First-principles data

Q: What does rSCAN give for ordered Hf$_{0.125}$Zr$_{0.25}$Ti$_{0.625}$N (R3m)?
A: The D(E) averaged from about 0.4 eV below to about 0.4 eV above E$_F$ is 0.393 states/eV per atom.

Q: What does r²SCAN-L give for Ti2Sn2SSe7 (Cm)?
A: The D(E) averaged from about 0.4 eV below to about 0.4 eV above E$_F$ is 0.297 states/eV per atom.

Task: estimate the r2SCAN meta-GGA result for IrGa$_6$TeSe (P-62m) (remark: doubtful).
Answer: D(E) averaged from about 0.4 eV below to about 0.4 eV above E$_F$ 0.294 states/eV per atom

Task: estimate the optPBE-vdW result for InAlZnZr (Pmmm).
Answer: D(E) averaged from about 0.4 eV below to about 0.4 eV above E$_F$ 0.293 states/eV per atom and highest Gamma-point phonon wavenumber of the calculated cell 294.5 cm^-1

Task: estimate the r²SCAN+D3(BJ)-ATM result for RuTiBa$_2$O$_6$ (P4/mmm).
Answer: D(E) averaged from about 0.4 eV below to about 0.4 eV above E$_F$ 0.171 states/eV per atom, spin polarization near E$_F$ -50.23 % and largest local magnetic moment (spin contribution) 1.226 μB

Task: estimate the rev-vdW-DF2 result for BiSr$_3$O$_6$ (R-3).
Answer: D(E) averaged from about 0.4 eV below to about 0.4 eV above E$_F$ 0.989 states/eV per atom

Task: estimate the HSEsol result for Au substituting for Cu in Sc4AgCu (P4/mmm) (1 in 4).
Answer: D(E) averaged from about 0.4 eV below to about 0.4 eV above E$_F$ 0.726 states/eV per atom, spin polarization near E$_F$ 7.88 %, net spin magnetization integrated over the cell 10.57 μB and largest local magnetic moment (spin contribution) 0.478 μB

Q: What does HSEsol give for CoCaSr$_2$S$_6$ (P2$_1$/c) (without spin polarization)?
A: The D(E) averaged from about 0.4 eV below to about 0.4 eV above E$_F$ is 0.277 states/eV per atom.

Q: What does HSE06 hybrid DFT give for an As-for-Se substitution (AsSe) (site 2 of 3) in Mo$_3$TiS$_5$Se$_3$ (Cm) (on 1 of 6 sublattice sites)?
A: The D(E) averaged from about 0.4 eV below to about 0.4 eV above E$_F$ is 0.336 states/eV per atom.

Task: estimate the r2SCAN meta-GGA result for BaAuZn2Ga (Fmm2).
Answer: D(E) averaged from about 0.4 eV below to about 0.4 eV above E$_F$ 0.466 states/eV per atom

Q: What does AM05 give for a neutral Sc vacancy (VSc) (next to 2 As and 3 S) in Sc$_8$As$_4$S$_3$ (C2/m) (30 atoms per supercell)?
A: The D(E) averaged from about 0.4 eV below to about 0.4 eV above E$_F$ is 0.416 states/eV per atom.

Q: What does HSE06 hybrid DFT give for CoTaZrSi$_2$ (F222)?
A: The D(E) averaged from about 0.4 eV below to about 0.4 eV above E$_F$ is 0.370 states/eV per atom, the spin polarization near E$_F$ is 11.60 % and the largest local magnetic moment (spin contribution) is 1.923 μB.

Task: estimate the r2SCAN meta-GGA result for N substituting for C (site 3 of 4) in Ta5V2C7 (R-3m) (14.3% N).
Answer: D(E) averaged from about 0.4 eV below to about 0.4 eV above E$_F$ 0.415 states/eV per atom

Q: What does HSE06 hybrid DFT give for a Hg-for-Zn substitution (HgZn) in ordered Mg$_{0.5}$Zn$_{0.5}$Rh$_2$Ga (P4/mmm) (on 1 of 4 sublattice sites)?
A: The D(E) averaged from about 0.4 eV below to about 0.4 eV above E$_F$ is 0.239 states/eV per atom.

Task: estimate the SOGGA result for Co$_2$Mo (I4$_1$/amd) (same cell size and shape as TaCo$_2$).
Answer: D(E) averaged from about 0.4 eV below to about 0.4 eV above E$_F$ 1.288 states/eV per atom, spin polarization near E$_F$ 1.72 % and largest local magnetic moment (spin contribution) 0.400 μB

Q: What does DFT (PBEsol) give for a F-for-S substitution (FS) in niobium monosulfide (P-3m1) (on 1 of 18 sublattice sites)?
A: The D(E) averaged from about 0.4 eV below to about 0.4 eV above E$_F$ is 0.595 states/eV per atom.

Q: What does r2SCAN meta-GGA give for PdTiGe (Pnma) (ε_[001] = +0.5%, uniaxial) (remark: doubtful: the average over energy may be far from the value at the Fermi level itself, and can even change the other way)?
A: The D(E) averaged from about 0.4 eV below to about 0.4 eV above E$_F$ is 0.418 states/eV per atom.

Q: What does TM give for Rh$_3$V (Pm-3m)?
A: The D(E) averaged from about 0.4 eV below to about 0.4 eV above E$_F$ is 0.720 states/eV per atom.

Task: estimate the vdW-DF-cx result for VZrTaN$_3$ (P3).
Answer: D(E) averaged from about 0.4 eV below to about 0.4 eV above E$_F$ 0.342 states/eV per atom

Task: estimate the DFT (PBEsol) result for a neutral C self-interstitial (C$_{\mathrm{i}}$) in AlZr$_4$C$_3$ (P6$_3$/mmc) (48 atoms per supercell).
Answer: D(E) averaged from about 0.4 eV below to about 0.4 eV above E$_F$ 0.270 states/eV per atom

Q: What does optB88-vdW give for SnAlMg$_{14}$ (P312)?
A: The D(E) averaged from about 0.4 eV below to about 0.4 eV above E$_F$ is 0.447 states/eV per atom.

Q: What does DFT-LDA give for a Hf-for-Pd substitution (HfPd) (next to 9 Pd and 5 Ti) in Pd$_5$Ti$_3$ (P4/mmm) (on 1 of 20 sublattice sites)?
A: The D(E) averaged from about 0.4 eV below to about 0.4 eV above E$_F$ is 0.969 states/eV per atom.

Q: What does DFT (PBEsol) give for Ir$_2$Mo (Pnma)?
A: The D(E) averaged from about 0.4 eV below to about 0.4 eV above E$_F$ is 0.532 states/eV per atom.

Q: What does rev-vdW-DF2 give for an As-for-Ge substitution (AsGe) (site 2 of 4) in Nb$_3$Sc$_2$Ge$_3$ (Amm2) (on 1 of 12 sublattice sites)?
A: The D(E) averaged from about 0.4 eV below to about 0.4 eV above E$_F$ is 0.549 states/eV per atom.